Compound, Space group, System, Functional, Remark, Result
amorphous Si17.2Al9.4Zr9.4Sr4.9O33.1N26, -, -, r2SCAN+rVV10, a learned potential made the glass, vibrational entropy at 300 K 1.84 k_B per atom; zero-point energy 89.5 meV/atom
Sc3Ru2Si3, "Cmcm, #63", -, r²SCAN, -, energy above hull 3 meV/atom; cohesive energy 5.78 eV/atom; states at Fermi level 0.36 per eV per atom; unenhanced Sommerfeld coefficient 6.72 mJ/(mol K²); density 5.20 g/cm³
La2RhPtIn4, "Amm2, #38", -, r²SCAN, -, energy above hull 16 meV/atom; cohesive energy 4.40 eV/atom; states at Fermi level 0.55 per eV per atom; unenhanced Sommerfeld coefficient 10.48 mJ/(mol K²); density 9.13 g/cm³; formation energy with spin-orbit coupling -0.823 eV/atom
CoAl3O6, "Pc, #7", -, "r2SCAN, harmonic, at constant volume", -, harmonic heat capacity at 298 K by r2SCAN 158 J/(mol K)
Sc2PAs, R-3m, -, GGA-PBEsol, -, lowest optical phonon at the zone centre (negative if imaginary) 198.9 cm⁻¹; mean linear thermal expansion coefficient at 300 K 9.656 10⁻⁶/K; thermal expansion coefficient across the c axis at 300 K 9.672 10⁻⁶/K; thermal expansion coefficient along the c axis at 300 K 9.624 10⁻⁶/K; mean Grüneisen parameter at 300 K 1.433; heat capacity at constant pressure at 300 K 91.92 J/(mol K)
amorphous (Si0.85Ge0.15)O2, -, -, r2SCAN+rVV10, a learned potential made the glass; the cells have voids, vibrational entropy at 300 K 1.76 k_B per atom; zero-point energy 101 meV/atom
L12 TaRh3, -, -, r²SCAN, -, heat capacity at constant pressure at 300 K 97.2 J/(mol K); specific heat at 300 K 0.199 J/(g K); electrons part of heat capacity 1.6 J/(mol K)
MgRu2Ge2, I4/mmm, "(100) surface, 4.2 Å film", PBEsol+DMFT, -, electronic heat capacity coefficient γ 20.620 mJ/(mol K²)